First-principles data

Calculations on GaCrGeS5 (space group P-1, No. 2) with r²SCAN+rVV10 yield a computed band gap of 1.33 eV. With B1WC, we obtain for C14H18Br2At2N2 (space group P-1, No. 2) ([100] axis strained by +1.5%, remaining dimensions unchanged) a computed band gap of 3.47 eV. Calculations on the (110) surface of Ta5Pd (space group P4/mmm) (7.0 Å film) with HSE06 yield a computed band gap of 0.00 eV. Calculations on MnCuZn6 (space group P4/mmm) with LDA (VWN) yield a computed band gap of 0.00 eV. Calculations on LuBi3O6 (space group P-1, No. 2) with r²SCAN+U yield a computed band gap of 0.66 eV. With r²SCANh, we obtain for Zn7BeTe8O32 (space group C2) a computed band gap of 2.73 eV. With r²SCAN+D3(BJ), we obtain for CaSnO2 (space group Pmmn) a computed band gap of 0.82 eV. Calculations on K2MgH4 (001) (space group I4/mmm, No. 139) (slab thickness = 20.1 Å) with HSEsol yield a computed band gap of 3.50 eV. Calculations on CdGe2I6 (space group P-31m, No. 162) with HSE06 yield a computed band gap of 2.65 eV. Calculations on GaAl2PAs2 (space group I-4m2, No. 119) ((001) in-plane biaxial strain of +2.4%) with HSE06 yield a computed band gap of 1.89 eV. With HSE06, we obtain for ordered Mg0.2Hg0.8Se (space group R3m, No. 160) a computed band gap of 0.25 eV. With HSE06, we obtain for Ba2SnSe3F2 (space group Pnma, No. 62) a computed band gap of 2.78 eV. As measured, Ba2SnSe3F2 (orthorhombic) has a band gap of 2.49 eV. With r2SCAN, we obtain for LaMgZnAl (space group F-43m) a computed band gap of 0.00 eV. With HSE06, we obtain for GaTiV2O6 (space group R3, No. 146) a computed band gap of 1.29 eV. With r²SCAN0, we obtain for ordered In0.25Al0.75P (space group Amm2, No. 38) ((100) in-plane biaxial strain of -1%) a computed band gap of 3.01 eV. With r2SCAN, we obtain for VMoPt4 (space group Pmmm, No. 47) a computed band gap of 0.00 eV. With HSE06, we obtain for C18H18O2 (space group P-1, No. 2) a computed band gap of 4.43 eV. With r2SCAN, we obtain for cadmium oxide (space group Fm-3m, No. 225) ([001] axis strained uniaxially by -1.6%) (remark: doubtful: the gap is so narrow that the bands may be crossed or inverted) a computed band gap of 0.05 eV. When unstrained CdO (Fm-3m) is measured, the optical gap is 2.1 eV (mostly optical values, may exceed electronic gap). Calculations on Ba3RhZn2 (space group Cmcm, No. 63) with r2SCAN yield a computed band gap of 0.00 eV. With r²SCAN+rVV10, we obtain for NaTbSe2 (space group R-3m, No. 166) (remark: 4f levels left out) a computed band gap of 2.15 eV. With HSE06, we obtain for InV2O6 (space group P-1, No. 2) a computed band gap of 2.27 eV. Calculations on ReMo2Se2Te4 (space group P-6m2) with rVV10 yield a computed band gap of 0.00 eV. Calculations on a random alloy of Fe1.25Ga0.75O3 (space group R-3c) with HSE06 yield a computed band gap of 3.46 eV. Calculations on arsenic triiodide (space group R-3, No. 148) (structure from r2SCAN with the rVV10 vdW correction) with DD-RSH-CAM with spin-orbit coupling yield a computed band gap of 2.80 eV. Measurements on AsI3 (R-3) find a band gap of 2.54 eV (single crystal, linear extrapolation to 0 K).